Calculations on Cs₂MnVSe₄ [#70] with r2SCAN+rVV10 yield an electron effective mass along the a axis of 0.99 m_e and an effective electron mass in the c direction of 25 m_e. With DFT-r2SCAN, we obtain for DyAsO4 [I41/amd] an in-plane electron effective mass m*_ab of 0.49 m_e and an effective electron mass in the c direction of 0.44 m_e. With r2SCAN+rVV10, we obtain for Rb₃PaTe₄ [#65] an effective electron mass in the c direction of 2.7 m_e. With DFT-r2SCAN, we obtain for AgPS₂ [#15] an electron mass 13° off the [101] direction of 0.49 m_e, an electron effective mass along b of 3.4 m_e and an electron mass 12° off the [101̄] direction of 3.6 m_e.